First-principles data

When NaAlSi₃O₈ (Pc, No. 7) is calculated with r²SCAN, the unit-cell volume (26 atoms) is 342.2 Å³.